Computed values

Task: estimate the DFT (PBEsol) result for chalcopyrite magnesium silicon phosphide.
Answer: conventional cell volume 331.0 Å³ and number of formula units Z 4

Q: What does DFT (PBE) give for Ca3InNi5 (space group P-3m1, No. 164)?
A: The conventional cell volume is 311.4 Å³, the number of atoms in the cell is 18 and the volume per atom is 17.30 Å³.

Task: estimate the DFT (PBE) result for CN2Ta2 (space group Cmcm, No. 63).
Answer: conventional cell volume 220.0 Å³ and number of atoms in the cell 20

Task: estimate the MACE-MPA-0 (machine-learned potential) result for Co2Si (space group P63/mmc).
Answer: conventional cell volume (6 atoms) 64.89 Å³ and volume per atom 10.81 Å³

Task: estimate the PBE+D3(BJ) result for Ag3CuIn8 (space group C222, No. 21).
Answer: conventional cell volume (Z = 2) 510.4 Å³ and volume per atom 21.27 Å³

Task: estimate the DFT (PBEsol) result for Ir2TaTi (space group Pm, No. 6).
Answer: conventional cell volume (4 atoms) 61.60 Å³

Task: estimate the WC result for Al4ScW2 (space group I4/mmm, No. 139).
Answer: conventional cell volume (14 atoms) 229.2 Å³ and volume per atom 16.37 Å³

Q: What does DFT (PBEsol) give for AsMg3Sb (space group Pmm2, No. 25)?
A: The conventional cell volume is 133.5 Å³, the number of atoms in the cell is 5 and the volume per atom is 26.70 Å³.